DFT results

| compound | space group | system | method | remark | difference in adsorption energies (H minus O) at the r²SCAN level [eV] |
|---|---|---|---|---|---|
| Ba₃AuIn | Pnma, No. 62 | slab: large | DFT (r2SCAN) | +1.87 eV on another face | 2.16 |